PBEsol+DMFT run on Au2Co3Ta2 (space group R-3m), (0001)-oriented surface, 19.9 Å film finished: Sommerfeld coefficient = 20.055 mJ/(mol K²)
r²SCAN run on AuAg2GeS4 (space group I-42m) finished: E above hull = 94 meV/atom, cohesive energy = 3.27 eV atom⁻¹, density of states at the Fermi level = 0.80 per eV per atom, Sommerfeld parameter γ from the bare DOS at EF = 15.04 mJ/(mol K²), mass per unit volume = 5.74 g cm⁻³, ΔEf with SOC = -0.164 eV atom⁻¹
r2SCAN+rVV10 run on Tl2CdBr4 (space group Pbam) finished: vibrational entropy S_vib at T = 50 K = 98.7 J/(mol K), vibrational entropy S_vib at T = 100 K = 193.9 J/(mol K), vibrational entropy S_vib at T = 200 K = 307.3 J/(mol K), vibrational entropy S_vib at T = 298 K = 375.2 J/(mol K), vibrational entropy S_vib at T = 600 K = 496.3 J/(mol K), vibrational entropy S_vib at T = 1000 K = 585.9 J/(mol K)
PBEsol+DMFT run on NiCoSrP2 (space group I-4m2) finished: Sommerfeld coefficient = 11.105 mJ/(mol K²)
r²SCAN run on Ac4RhIr2 (space group C2/m) finished: E above hull = 6 meV/atom, cohesive energy = 5.52 eV atom⁻¹, density of states at the Fermi level = 0.51 per eV per atom, Sommerfeld parameter γ from the bare DOS at EF = 8.47 mJ/(mol K²), mass per unit volume = 10.46 g cm⁻³, ΔEf with SOC = -0.670 eV atom⁻¹
r2SCAN+rVV10 run on In5As3Se3 (space group Pmm2) finished: CV at 50 K = 111 J/(mol K), CV at 100 K = 192 J/(mol K), CV at 200 K = 248 J/(mol K), CV at 298 K = 262 J/(mol K), CV at 600 K = 271 J/(mol K), CV at 1000 K = 273 J/(mol K)
r²SCAN run on Al15Mg2Sr2 (space group R-3m) finished: E above hull = 27 meV/atom, cohesive energy = 3.32 eV atom⁻¹, density of states at the Fermi level = 0.34 per eV per atom, Sommerfeld parameter γ from the bare DOS at EF = 15.2 mJ/(mol K²), mass per unit volume = 2.83 g cm⁻³
r²SCAN run on Ga3V5 (space group I4/mcm) finished: E above hull = 9 meV/atom, cohesive energy = 4.27 eV atom⁻¹, density of states at the Fermi level = 0.22 per eV per atom, Sommerfeld parameter γ from the bare DOS at EF = 4.16 mJ/(mol K²), mass per unit volume = 6.82 g cm⁻³